Simulation summary

1. TlSbSe₂ (Amm2, orthorhombic): r2SCAN+rVV10 unit-cell volume (8 atoms) 225.7 Å³
2. Rb₃Cr₂NpSe₆ (C2/m, monoclinic): r2SCAN+rVV10 cell volume V (24 atoms) 642.2 Å³
3. ZnHgSeTe (R3m, rhombohedral): PET-MAD-S 1.6 (machine-learned potential) unit cell volume (hexagonal axes) 346.9 Å³, number of atoms in the cell 12
4. HfTi3V8N4 (I4mm): GFN1-xTB (tight binding) cell volume V 351.5 Å³, number of atoms in the cell 32
5. Sb₃AsS₂Se₄ (Cm, monoclinic): r2SCAN+D3(BJ) unit-cell volume 510.6 Å³, number of atoms in the cell 20, volume per atom 25.53 Å³
6. NaSr₂TcO₆ (P2₁/c, monoclinic): DFT-r2SCAN conventional cell volume 267.2 Å³, number of formula units Z 2
7. NbWHfC₃ (P3m1, trigonal): DFT-PBEsol unit-cell volume 83.54 Å³, number of atoms in the cell 6
8. rock salt ZrN (Fm3̄m, cubic): optB88-vdW volume of the conventional unit cell (8 atoms) 97.14 Å³, volume per atom 12.14 Å³